DFT results

Crystal  Theory  Volume of the unit cell (Z = 4) [Å³]
manganese germanium diphosphide chalcopyrite  r²SCAN  329.3